Computed values

We ran r²SCAN on Al₄AuPtSr₂ (Amm2) and found that its interband ε2 (3 eV) is 10 and its interband ε2 (5 eV) is 4.9.

When Au₃Pd₄Nb₂ (C2/m) is calculated with r²SCAN, the interband ε2 (3 eV) is 26 and the interband ε2 (5 eV) is 7.4.

When Pt₂Pd₂Sr₂P₃ (I-4m2) is calculated with r²SCAN, the interband ε2 (3 eV) is 9.9 and the interband ε2 (5 eV) is 5.0.

When Hf3Cu4Sn4 (I-42m) is calculated with r²SCAN, the interband ε2 (0.5 eV) is 0.18, the interband ε2 (0.75 eV) is 5.5, the interband ε2 (1 eV) is 17, the interband ε2 (1.25 eV) is 25, the interband ε2 (1.5 eV) is 29 and the interband ε2 (2 eV) is 22.

When ZnRh₂Ni (P4/mmm) is calculated with r²SCAN, the interband ε2 (3 eV) is 14 and the interband ε2 (5 eV) is 4.6.

When Ca2Pd5Zn4 (Fmmm) is calculated with r²SCAN, the interband ε2 (3 eV) is 7.9 and the interband ε2 (5 eV) is 4.1.

We ran r²SCAN on Sc3Ni2IrAl3 (P-62m) and found that its interband ε2 (3 eV) is 13 and its interband ε2 (5 eV) is 8.3.

When Nb5Si (Cmmm) is calculated with r²SCAN, the interband ε2 (3 eV) is 19 and the interband ε2 (5 eV) is 15.

When ZnIr₂La₂ (C2/c) is calculated with r²SCAN, the interband ε2 (3 eV) is 18 and the interband ε2 (5 eV) is 8.6.

We ran r²SCAN on Al₃Ir₂NiZr₂Hf (Amm2) and found that its interband ε2 (3 eV) is 17 and its interband ε2 (5 eV) is 10.

We ran r²SCAN on Ga₂Pd₂MgSr (P-3m1) and found that its interband ε2 (3 eV) is 5.6 and its interband ε2 (5 eV) is 4.9.

When Ni₄Y₂As₃P (P-4m2) is calculated with r²SCAN, the interband ε2 (3 eV) is 12 and the interband ε2 (5 eV) is 9.3.

We ran r²SCAN on ZnNb₂Ti (P4mm) and found that its interband ε2 (0.5 eV) is 108, its interband ε2 (0.75 eV) is 54, its interband ε2 (1 eV) is 42, its interband ε2 (1.25 eV) is 34, its interband ε2 (1.5 eV) is 31 and its interband ε2 (2 eV) is 24.

We ran r²SCAN on Mo₅WNb₆ (Immm) and found that its interband ε2 (3 eV) is 21 and its interband ε2 (5 eV) is 21.

When Ga₂Au₄Y₃ (C2/m) is calculated with r²SCAN, the interband ε2 (0.5 eV) is 52, the interband ε2 (0.75 eV) is 47, the interband ε2 (1 eV) is 37, the interband ε2 (1.25 eV) is 27, the interband ε2 (1.5 eV) is 21 and the interband ε2 (2 eV) is 12.

We ran r²SCAN on Zn₆Pd₄La (P-6m2) and found that its interband ε2 (0.5 eV) is 146, its interband ε2 (0.75 eV) is 100, its interband ε2 (1 eV) is 63, its interband ε2 (1.25 eV) is 36, its interband ε2 (1.5 eV) is 20 and its interband ε2 (2 eV) is 8.8.